DFT results

Calculations on lithium mercury tin iodide (LiHgSnI<sub>3</sub>) in P2<sub>1</sub>/m with r2SCAN+rVV10 yield a theoretical smallest same-k valence-to-conduction gap with SOC of 2.07 eV.

With r2SCAN+rVV10, we obtain for Ag<sub>4</sub>Br<sub>3</sub>I in I-42m a theoretical smallest same-k valence-to-conduction gap with SOC of 1.38 eV.